| Compound | Space group | Method | Refractive index extrapolated to infinite wavelength | ε_∞ | Refractive index at a wavelength of 589 nm | Δn(λ → ∞) | Refractive-index anisotropy at 589 nm | Direct absorption onset at α = 1 μm⁻¹ [eV] |
|---|---|---|---|---|---|---|---|---|
| CaAgScS3 | P21/m | r²SCAN shifted to the HSE06 gap | 2.58 | 6.65 | 2.80 | 0.035 | 0.073 | 2.52 |